Calculated properties

| Crystal | Space group | Method | Result |
|---|---|---|---|
| CuZnS<sub>2</sub> | C2/m | PW91 | conventional cell volume 137.9 Å³; number of formula units Z 2 |
| Li<sub>3</sub>SmBi<sub>2</sub> | P-3m1 | PBEsol | conventional cell volume (Z = 1) 138.6 Å³ |
| BaAgO<sub>2</sub> | P4/mmm | r2SCAN | cell volume V 147.4 Å³; number of formula units Z 2 |
| tetragonal hafnium dioxide | - | BEEF-vdW | unit cell volume 68.17 Å³; number of atoms in the cell 6; volume per atom 11.36 Å³ |
| MnFe<sub>2</sub>In | Fm-3m | LDA | unit cell volume 195.5 Å³; number of atoms in the cell 16; volume per atom 12.22 Å³ |
| B2 TiCo | Pm-3m | r2SCAN+rVV10 | unit cell volume (Z = 1) 26.42 Å³ |
| CaCo<sub>3</sub>O(PO<sub>4</sub>)<sub>3</sub> | P2<sub>1</sub>/m | r2SCAN+U | unit-cell volume (40 atoms) 466.4 Å³; volume per atom 11.66 Å³ |
| Au2CuInBi | P3m1 | PBE | volume of the unit cell 109.2 Å³; number of atoms in the cell 5 |
| CSi<sub>5</sub> | P3m1 | GFN1-xTB (tight binding) | unit cell volume (Z = 1) 109.8 Å³ |
| Li<sub>2</sub>TaVO<sub>6</sub> | R-3 | MACE-MPA-0+D3(BJ) (machine-learned potential) | volume of the conventional unit cell (hexagonal axes) 301.3 Å³; number of formula units Z 3; volume per atom 10.04 Å³ |
| GaSF | R3m | HSE06+D3 | unit cell volume (hexagonal axes) 174.8 Å³; number of formula units Z 3; volume per atom 19.42 Å³ |
| LuPd<sub>2</sub>Sn | Fm-3m | r2SCAN | volume of the unit cell 296.2 Å³; number of formula units Z 4; volume per atom 18.51 Å³ |
| Nb5Al | Cmmm | r2SCAN+rVV10 | unit cell volume 210.2 Å³; number of atoms in the cell 12 |
| anatase-type SnO2 | I41/amd | PBE | unit cell volume (12 atoms) 175.7 Å³ |
| Ti<sub>2</sub>NAs | R3m | PBEsol | unit cell volume (hexagonal axes) 150.1 Å³; number of atoms in the cell 12; volume per atom 12.51 Å³ |
| La<sub>2</sub>Sc<sub>2</sub>PbSi | I4mm | PET-OMAD-S (machine-learned potential) | volume of the unit cell (Z = 2) 319.1 Å³; volume per atom 26.59 Å³ |
| VO<sub>2</sub> (vanadium(IV) oxide) | Pa-3 | SOGGA11 | volume of the conventional unit cell 110.3 Å³; number of formula units Z 4 |
| Rh<sub>3</sub>Cu<sub>3</sub>Ag | Cmcm | r2SCAN | unit cell volume (Z = 4) 374.4 Å³; volume per atom 13.37 Å³ |
| In<sub>2</sub>AlP<sub>3</sub> | P3m1 | PBEsol | volume of the conventional unit cell 283.4 Å³; number of formula units Z 2 |
| ZrPbO<sub>4</sub> | I4<sub>1</sub>/a | HSE06 | cell volume 288.2 Å³; number of atoms in the cell 24; volume per atom 12.01 Å³ |
| Cu<sub>2</sub>PbSiO<sub>4</sub> | Pmmm | PBE+D3(BJ) | volume of the conventional unit cell (8 atoms) 89.48 Å³ |
| KRaZrSbO6 | P4/nmm | r2SCAN | cell volume 280.0 Å³; number of atoms in the cell 20 |
| Ag<sub>2</sub>InSbSe<sub>4</sub> | Cmme | PBEsol | unit cell volume 712.5 Å³; number of atoms in the cell 32 |
| Ca6Mg2N | Fm-3m | PET-OMat-S (machine-learned potential) | volume of the conventional unit cell 1101 Å³; number of formula units Z 4 |
| C<sub>10</sub>H<sub>18</sub>Br<sub>2</sub>N<sub>4</sub>Te<sub>2</sub>Sn | P-1 | rVV10 | unit cell volume 452.5 Å³; number of formula units Z 1 |
| Pt<sub>5</sub>CdP | P4/mmm | OFR2 | conventional cell volume 109.0 Å³; number of formula units Z 1 |
| BaNiGa<sub>2</sub> | R-3m | PET-OMat-S (machine-learned potential) | cell volume (hexagonal axes, Z = 3) 278.4 Å³; volume per atom 23.20 Å³ |
| TaV<sub>4</sub>W | F-43m | HSE03 | cell volume V (24 atoms) 343.9 Å³ |
| Zr<sub>3</sub>InN | Pm-3m | BEEF-vdW | unit-cell volume 92.80 Å³; number of atoms in the cell 5 |
| Rb<sub>2</sub>BrCl<sub>5</sub> | Pmc2<sub>1</sub> | r2SCAN+rVV10 | volume of the conventional unit cell 473.3 Å³; number of atoms in the cell 16 |
| Cs<sub>2</sub>RbSn<sub>3</sub>Br<sub>9</sub> | P-3m1 | SevenNet-0 (machine-learned potential) | unit cell volume 610.4 Å³; number of atoms in the cell 15 |
| NaZrAl<sub>4</sub> | Pm | PET-MAD-S 1.6 (machine-learned potential) | volume of the unit cell 114.5 Å³; number of formula units Z 1 |